Calculated properties

| compound | symmetry | theory | result |
|---|---|---|---|
| Ti2Nb3Ru5 | P4/mmm | r²SCAN | conventional cell volume 152.0 Å³; number of formula units Z 1 |
| HfTc₃O₈ (hafnium technetium oxide) | Cm | r²SCAN | unit cell volume 272.9 Å³; number of atoms in the cell 24 |
| Mn5Si3-type Y₅Si₃ | - | revPBE | unit cell volume 401.8 Å³; number of atoms in the cell 16 |
| Ti₄PdPt₃Ge₄ (titanium palladium platinum germanide) | P4̄3m | LDA | cell volume V 203.3 Å³; number of formula units Z 1 |